[DFT-r2SCAN] YIrSi3 (I4mm): bulk resistivity at room temperature = 25.0 μΩ cm
[DFT-r2SCAN] Al3 Cu1 Nd1 (I4mm): bulk resistivity at room temperature = 12.0 μΩ cm
[DFT-r2SCAN] In1 Mg2 Ta1 (P4/mmm): bulk resistivity at room temperature = 11.7 μΩ cm
[DFT-PBEsol] NbMoSi2 (P3m1), on the lattice of NbMoAs2: bulk resistivity at room temperature = 92.2 μΩ cm
[DFT-r2SCAN] LuSc2S3 (P-3m1) (remark: doubtful): bulk resistivity at room temperature = 37.3 μΩ cm
[DFT-PBEsol] GdSnO (P4/nmm): bulk resistivity at room temperature = 26.0 μΩ cm
[DFT-r2SCAN] Ge2 Ir1 Mg4 Ru1 (P-6m2): bulk resistivity at room temperature = 29.0 μΩ cm